First-principles data

Q: What does PET-OMat-S (machine-learned potential) give for fergusonite yttrium orthoniobate in C2/c?
A: The unit cell volume is 305.0 Å³ and the number of formula units Z is 4.

Q: What does r2SCAN meta-GGA give for IrAg7F12 in P-1?
A: The unit cell volume is 559.6 Å³ and the number of atoms in the cell is 40.

Q: What does GGA-PBE give for ordered YTa0.5Nb0.5O4 in C2?
A: The unit cell volume is 301.2 Å³ and the number of atoms in the cell is 24.

Task: estimate the r2SCAN+U result for Cr5Cs12O16F7 in R3.
Answer: unit cell volume (hexagonal axes) 2826 Å³ and number of formula units Z 3

Q: What does r2SCAN meta-GGA give for CdPb3SSe3 in P4mm?
A: The unit cell volume is 218.6 Å³ and the number of atoms in the cell is 8.

Q: What does r2SCAN meta-GGA give for CdPo (cadmium polonide) in F-43m?
A: The unit cell volume (8 atoms) is 307.8 Å³ and the volume per atom is 38.48 Å³.

Task: estimate the r2SCAN meta-GGA result for Sn4K2SeS7 in P1.
Answer: unit cell volume 424.4 Å³, number of formula units Z 1 and volume per atom 30.32 Å³

Q: What does GGA-PBE give for BaMg2N2 in P2/m?
A: The unit cell volume is 92.26 Å³ and the number of atoms in the cell is 5.

Task: estimate the SOGGA result for SnTiTe4 in P2221.
Answer: unit cell volume 346.1 Å³ and number of atoms in the cell 12

Q: What does r2SCAN meta-GGA give for MgAg2SiSe3S in Cm?
A: The unit cell volume (16 atoms) is 387.0 Å³.

Task: estimate the GGA-PBEsol result for BaCa3Zr4O12 in P-42m.
Answer: unit cell volume 268.1 Å³, number of formula units Z 1 and volume per atom 13.41 Å³

Task: estimate the PET-OMat-S (machine-learned potential) result for ordered Al0.5In0.5P0.5As0.5 in Pm.
Answer: unit cell volume (8 atoms) 198.5 Å³